{"compound": "inverse Heusler Fe2CoSi", "space_group": "F-43m", "method": "MACE-MPA-0 (machine-learned potential)", "volume [Å³/atom]": 11.1}
{"compound": "zinc blende ZnS", "system": "La_i diffusion, q=+3", "method": "RPA+ on r2SCAN's orbitals", "remark": "this method missed its lab check", "migration barrier (in all three dimensions) [eV]": 0.96}
{"compound": "V5Nd4Si4O22", "space_group": "P-1, triclinic", "method": "r2SCAN+U shifted to the HSE06 gap", "refractive index at long wavelengths": 2.32, "electronic permittivity": 5.39, "refractive index at 589 nm": 1.87, "birefringence at long wavelengths": 0.587, "birefringence at 589 nm": 0.307, "onset of direct absorption at 1 per μm [eV]": 1.28}
{"compound": "La2Ni3AgAs4", "space_group": "P-4m2", "method": "r2SCAN meta-GGA", "interband ε2 (0.5 eV)": 54, "interband ε2 (0.75 eV)": 39, "interband ε2 (1 eV)": 25, "interband ε2 (1.25 eV)": 15, "interband ε2 (1.5 eV)": 16, "interband ε2 (2 eV)": 16}
{"compound": "La6As3P2O", "space_group": "C2/m", "method": "r2SCAN+rVV10", "interband ε2 (0.5 eV)": 1.0, "interband ε2 (0.75 eV)": 0.31, "interband ε2 (1 eV)": 0.46, "interband ε2 (1.25 eV)": 2.5, "interband ε2 (1.5 eV)": 5.6, "interband ε2 (2 eV)": 7.7}
{"compound": "Pd3Rb2S4", "space_group": "Fmmm, orthorhombic", "system": "at 600 K", "method": "r2SCAN meta-GGA", "frequency below which heat is carried in 100 nm grains (50%) [cm-1]": 92, "frequency below which heat is carried in 100 nm grains (90%) [cm-1]": 159}
{"compound": "MgNa2SiSe4", "space_group": "I-42m, tetragonal", "method": "LDA+SOC", "energy of formation [eV/atom]": -0.95}
{"compound": "PdCu4In", "space_group": "F-43m", "system": "Fe substituting for Cu, 1 in 16", "method": "HISS", "density of states within about 0.4 eV of the Fermi level [states/eV per atom]": 0.257, "spin polarisation near the Fermi level [%]": -2.75, "net spin moment of the cell [μB]": 3.573, "largest spin moment on one atom [μB]": 3.563}
{"compound": "H-LaBO3", "space_group": "P21/m", "method": "r2SCAN meta-GGA", "quadrupole coupling size (B) [MHz]": 2.62, "highest NQR line (B) [MHz]": 1.31}
{"compound": "NiRe2O8", "space_group": "P-3m1", "system": "+1% biaxial strain in the (0001) plane", "method": "r2SCAN+rVV10", "volume [Å³/atom]": 15.0}
{"compound": "AlCuLa2", "space_group": "P21/m, monoclinic", "method": "r2SCAN meta-GGA", "resistivity times mean free path along worst axis [×10⁻¹⁶ Ω m²]": 38.3}
{"compound": "CdSe", "space_group": "P63mc, hexagonal", "system": "substitutional In on the Cd site (InCd), site 2b at 1/3 2/3 0.25", "method": "HSE06 hybrid DFT", "transition level above valence band (+1/0) [eV]": 1.54, "transition level below conduction band (+1/0) [eV]": 0.02}
{"compound": "W2Te3Se", "space_group": "Pmn21", "method": "r2SCAN+rVV10", "remark": "another defect is cheaper", "energy of the cheapest swap of two unlike atoms [eV]": 5.79}
{"compound": "Ga2TiO5", "space_group": "Cmcm", "method": "r2SCAN meta-GGA", "remark": "without LO-TO splitting", "top optical phonon [cm-1]": 841}
{"compound": "amorphous Mg0.7La0.3O1.15/4H-SiC", "method": "dielectric-dependent PBE0", "remark": "a learned potential made the glass", "calculated insulator gap [eV]": 5.375}
{"compound": "ScRhCoCd", "space_group": "Imm2", "method": "PET-OMat-S (machine-learned potential)", "highest zone-centre vibration of the computed cell [cm⁻¹]": 217.7}
{"compound": "glassy Al–Ba–Zr–Si–O (15.3 at.% Al, 9.8 at.% Ba, 7.8 at.% Zr, 6.3 at.% Si and 60.9 at.% O)", "method": "r2SCAN+rVV10", "remark": "a learned potential made the glass", "density [g/cm³]": 4.128, "Young's modulus [GPa]": 77.5, "mean coordination of the cations": 5.36, "mean bond length [Å]": 2.199, "formation energy [eV/atom]": -3.31}
{"compound": "2H-MoSe2", "space_group": "P63/mmc", "system": "N on Se's site, in the growth that favours it most", "method": "r2SCAN+rVV10 with HSE06 band edges", "remark": "The perfect crystal gains by a distortion that a defect or a carrier set off in another calculation, so it is probably unstable at 0 K, and these numbers are for the undistorted form", "formation energy with Fermi level in mid gap [eV]": 1.20}
{"compound": "rutile RuO2(101)/rhombohedral GaF3(11-20)", "method": "r2SCAN+rVV10 with HSE06 band edges", "remark": "this method failed a lab check: a barrier's change between two metals on one substrate", "electron barrier [eV]": 2.40, "hole barrier [eV]": 5.36}
{"compound": "MoCrO4", "space_group": "I41md, tetragonal", "method": "r2SCAN+U", "nearest neighbours (Mo–O) [Å]": 1.91, "nearest neighbours (Cr–O) [Å]": 1.97}
{"compound": "Sr2Ni(SeO3)2Cl2", "space_group": "P21/c", "method": "r2SCAN+U", "rms displacement at 298 K (O, a) [Å]": 0.106, "rms displacement at 298 K (O, b) [Å]": 0.112, "rms displacement at 298 K (O, c) [Å]": 0.115}
{"compound": "Sn2In3IrLa3", "space_group": "P-62m, hexagonal", "method": "r2SCAN meta-GGA", "colour CIELAB (L*)": 76, "colour CIELAB (a*)": 0.00, "colour CIELAB (b*)": -2, "colour CIELAB (C*)": 2}
{"compound": "CuAgYSi2", "space_group": "I-4m2, tetragonal", "method": "PET-OMAD-S (machine-learned potential)", "lowest optical phonon at the zone centre (negative if imaginary) [cm⁻¹]": 106.8}
{"compound": "hafnon (HfSiO4)", "system": "vacancy-Ti pair (VSi–TiHf)", "method": "PBE0", "remark": "Ti_Hf–v_Si(-4) may not be converged; Ti_Hf–v_Si can rearrange into a lower defect; v_Si(-4) may not be converged; v_Si can rearrange into a lower defect", "binding energy (positive if they attract) (Ti_Hf(0) + v_Si(-4) → Ti_Hf–v_Si(-4)) [eV]": 1.20}
{"compound": "HgGeSe", "space_group": "P3m1, trigonal", "system": "hole transport", "method": "r2SCAN with spin–orbit coupling", "remark": "The undoped crystal's own electrons and holes change the coefficient by 10 μV/K or more up to 10¹⁹ per cm³ at 300 K, up to 10²⁰ at 600 K and up to 10²⁰ at 900 K, and the second set's often at heavier doping and lower temperature too. Those values, of which some even have their sign reversed, hang on the gap, and on giving electrons and holes the same relaxation time. r2SCAN usually makes a gap too narrow. HSE06 gives these bands a gap of 0.20 eV", "highest power factor over relaxation time (300 K) [×10¹⁰ W/(m K² s)]": 8.3, "highest power factor over relaxation time (600 K) [×10¹⁰ W/(m K² s)]": 19, "highest power factor over relaxation time (900 K) [×10¹⁰ W/(m K² s)]": 29}
{"compound": "In3P2Sb", "space_group": "P3m1", "system": "on the lattice of In3P2As", "method": "r2SCAN meta-GGA", "mean distance to the nearest neighbour [Å]": 2.539, "mean distance from the Sb site to its 4 nearest neighbours [Å]": 2.702}
{"compound": "CuBa4", "space_group": "Pm-3m, cubic", "method": "SG4", "lowest optical phonon at the zone centre (negative if imaginary) [cm⁻¹]": 38.18}
{"compound": "Os6Ba4O18Cl", "space_group": "I23, cubic", "method": "r2SCAN meta-GGA", "field gradient Vzz (Ba) [×10²¹ V/m²]": 10.6, "field gradient's asymmetry (Ba)": 0.00, "quadrupole coupling size (Ba) [MHz]": 60.7, "highest NQR line (Ba) [MHz]": 30.4, "field gradient Vzz (Cl) [×10²¹ V/m²]": 0.00}
{"compound": "PtMn3S8", "space_group": "R-3m, rhombohedral", "method": "r2SCAN+rVV10 shifted to the HSE06 gap", "calculated onset above band gap [eV]": 0.36, "onset of direct absorption at 10 per μm [eV]": 1.50, "direct absorption at 589 nm [per μm]": 39, "efficiency of an ideal solar cell 0.5 μm thick by direct absorption [%]": 22.4}
{"compound": "Sr2Au5Al", "space_group": "I4mm", "method": "r2SCAN meta-GGA", "volume [Å³/atom]": 24.9}
{"compound": "NH4Cd2F5", "space_group": "Pnma, orthorhombic", "method": "r2SCAN meta-GGA", "bulk modulus [GPa]": 62}
{"compound": "L12 Pd3Fe", "method": "r2SCAN meta-GGA", "mean phonon frequency (Fe) [cm-1]": 160, "mean phonon frequency (Pd) [cm-1]": 144}